Calculated properties

DFT (r2SCAN) gives La6FeCoIn2 (I4mm) a density of 6.63 g/cm³.
r2SCAN+rVV10 predicts that monoclinic CaGa₄O₇(110) covered by fcc Au(111) has a shortest distance across of 2.21 Å and an interface dipole of -0.0219 eV.